compound & symmetry & method & holes' distance to the next band at their edge [eV] & holes' least distance to the next band, among the states near their edge [eV] & distance from the holes' edge to the other spin's [eV] \\
\hline
MgSeO4 & Imma & DFT-r2SCAN & 0.24 & 0.13 & 0.00 \\